formula  symmetry  system  method  remark  result  measured
PdPS4  P-1, #2  -  r2SCAN+rVV10  -  energy above the convex hull 118 meV atom⁻¹; crystal binding energy relative to isolated atoms 3.58 eV atom⁻¹; Fermi-level density of states 0.57 per eV per atom; unrenormalized Sommerfeld coefficient γ0 8.04 mJ/(mol K²); calculated density 3.09 g/cc  -
distrontium germanide (Sr2Ge)  Fm-3m, #225  -  r2SCAN  -  lowest optical-branch frequency at the BZ center (negative for an imaginary mode) 120.5 1/cm; mean coefficient of linear thermal expansion at T = 300 K 15.03 ppm/K; overall Grueneisen parameter (T = 300 K) 1.250; molar heat capacity at constant pressure and 300 K 74.43 J/(mol K); S_298.15 132.36 J/(mol K)  -
zincblende chromium mononitride (CrN)  -  -  r2SCAN  -  energy above the convex hull 194 meV atom⁻¹; crystal binding energy relative to isolated atoms 4.81 eV atom⁻¹; Fermi-level density of states 0.31 per eV per atom; unrenormalized Sommerfeld coefficient γ0 1.48 mJ/(mol K²); calculated density 5.18 g/cc  CrN (B1, Fm-3m): density 6.1 g/cm³ (X-ray density); CrN (rock-salt, Fm-3m): cohesive energy 5.15 eV per atom
Sc2NiSi2  P4/mbm  -  r2SCAN  -  energy above the convex hull 82 meV atom⁻¹; crystal binding energy relative to isolated atoms 5.22 eV atom⁻¹; Fermi-level density of states 0.41 per eV per atom; unrenormalized Sommerfeld coefficient γ0 4.90 mJ/(mol K²); calculated density 4.28 g/cc  -
antiperovskite Sr3GeO  Pnma, #62  -  r2SCAN+rVV10  -  S_vib at 50 K 26.0 J/(mol K); S_vib at 100 K 72.0 J/(mol K); S_vib at 200 K 141.0 J/(mol K); S_vib at 298 K 186.5 J/(mol K); S_vib at 600 K 271.0 J/(mol K); S_vib at 1000 K 334.0 J/(mol K)  -
Mg2Pd6B  Fm-3m, #225  -  r2SCAN  -  energy above the convex hull 0.0 meV atom⁻¹; crystal binding energy relative to isolated atoms 4.40 eV atom⁻¹; Fermi-level density of states 0.25 per eV per atom; unrenormalized Sommerfeld coefficient γ0 5.31 mJ/(mol K²); calculated density 8.87 g/cc  -
Ca3Mg  P63/mmc  -  r2SCAN  -  energy above the convex hull 44 meV atom⁻¹; crystal binding energy relative to isolated atoms 2.00 eV atom⁻¹; Fermi-level density of states 1.14 per eV per atom; unrenormalized Sommerfeld coefficient γ0 10.72 mJ/(mol K²); calculated density 1.63 g/cc  -
CaIn2Sb  P4/mmm  -  r2SCAN+rVV10  -  energy above the convex hull 91 meV atom⁻¹; crystal binding energy relative to isolated atoms 3.08 eV atom⁻¹; Fermi-level density of states 0.40 per eV per atom; unrenormalized Sommerfeld coefficient γ0 3.76 mJ/(mol K²); calculated density 6.15 g/cc; ΔEf with SOC -0.503 eV atom⁻¹  -
Fe0.53Co0.33Y0.14 amorphous alloy  -  -  r2SCAN  a learned potential made the glass  S_vib(300 K) 3.84 k_B per atom; zero-point energy per atom 33.5 meV atom⁻¹  -
ZrIrCoAl  F-43m, #216  (001)-plane biaxial strain: -1.2%  PBEsol+DMFT  -  electronic specific heat coefficient 20.052 mJ/(mol K²)  -
Li3Sr2TaN4  Pnnm, #58  -  r2SCAN  -  S_vib at 50 K 17 J/(mol K); S_vib at 100 K 56 J/(mol K); S_vib at 200 K 138 J/(mol K); S_vib at 298 K 208 J/(mol K); S_vib at 600 K 358 J/(mol K); S_vib at 1000 K 480 J/(mol K)  -
Co4Pt5Ni  P4/mmm, #123  1.5 GPa  PBEsol+DMFT  -  electronic specific heat coefficient 188.8 mJ/(mol K²)  -
Sr7Al10  R-3m, #166  -  r2SCAN  -  energy above the convex hull 0.0 meV atom⁻¹; crystal binding energy relative to isolated atoms 3.14 eV atom⁻¹; Fermi-level density of states 0.32 per eV per atom; unrenormalized Sommerfeld coefficient γ0 12.9 mJ/(mol K²); calculated density 3.12 g/cc  -
PdSn:Au (2 Au_Pd per 12 Pd sites)  -  -  r2SCAN  -  relative formation volume -4.40 %; formation energy (E_form) -0.496 eV/atom; energy above competing phases 0.015 eV/atom  -
Ti3IrS8  R-3m, #166  -  r2SCAN+rVV10  -  energy above the convex hull 86 meV atom⁻¹; crystal binding energy relative to isolated atoms 5.10 eV atom⁻¹; Fermi-level density of states 0.47 per eV per atom; unrenormalized Sommerfeld coefficient γ0 13.3 mJ/(mol K²); calculated density 4.24 g/cc; ΔEf with SOC -1.186 eV atom⁻¹  -
ThReB4  Cmmm  -  r2SCAN  -  energy above the convex hull 0.0 meV atom⁻¹; crystal binding energy relative to isolated atoms 6.96 eV atom⁻¹; Fermi-level density of states 0.21 per eV per atom; unrenormalized Sommerfeld coefficient γ0 2.94 mJ/(mol K²); calculated density 11.45 g/cc; ΔEf with SOC -0.574 eV atom⁻¹  -